Within r2SCAN+rVV10, In1 Se3 Si1 in R-3 (orbitals: In Se Si) is found to have a Si p-orbital character of the CBM in the freestanding monolayer of 4 %.